Computed values

r²SCAN gives a neutral Gd vacancy in Bi1 Gd3 O3 (C2/m) (Wyckoff 4i, x = 0.13, y = 0, z = 0.9, gadolinium-rich growth) a defect formation energy of 2.43 eV.
M11-L gives K1 Nb2 O6 Rb1 (R3m) a conduction-band effective mass of 0.98 m₀.
r²SCAN gives BaCuScS3 (Cmcm) a Pugh's ratio B/G of 1.66, a speed of sound (longitudinal) of 5.14 km/s, a shear sound velocity of 2.97 km/s, an average sound velocity of 3.30 km/s, a θD of 354 K and a minimum lattice thermal conductivity of 0.80 W m⁻¹ K⁻¹.
r²SCAN + spin-orbit coupling gives Ba3 La4 O9 (R3) a spin-orbit-induced spin splitting in the valence band of 13 meV, a valence-band spin-splitting constant of 0.13 eV Å and a CB spin splitting of 0.00 meV.
r²SCAN gives C2 Mn2 V3 (I4/mmm) a magnetization M of 0.55 Bohr magnetons per atom.
r²SCAN predicts that LiAmW2O8 (P2/c) has a magnetisation μ0M of 0.45 T.
r²SCAN gives As3 Ir4 La2 Mg1 (P-4m2) a small-sphere absorption in water over the 400–700 nm range of 12 μm²/μm³ and a small-sphere absorption in water over the 700–1350 nm range of 5.8 μm²/μm³.
r²SCAN shifted to the HSE06 gap predicts that Al1 Ga1 S3 (Pnma) has an optical absorption edge at 1 μm⁻¹ (direct transitions only) of 4.27 eV, a calculated energy difference ΔE (absorption onset minus band gap) of 0.45 eV, an optical absorption edge at 10 μm⁻¹ (direct transitions only) of 4.62 eV, an absorption coefficient at 589 nm from direct transitions of 0.00 per μm and a photovoltaic efficiency limit of a 0.5 μm film from direct optical transitions of 0.0 %.
r²SCAN gives As4 Pd1 (P2_1/c) a mean ε2 over 800–2500 nm (interband only, no Drude term) of 20.
r²SCAN gives B7P2As3Sb2 (R3m) a V/N of 14.3 Å³/atom.
r²SCAN gives MgCr5Se8 (F-43m) (remark: elastically unstable) a ρ_calc of 5.02 g/cm3.
r²SCAN+rVV10 gives Zr2TaSe6 (C2/m) a magnitude of the Ta quadrupole coupling constant of 1109 MHz and a highest nuclear quadrupole resonance frequency of tantalum of 228 MHz.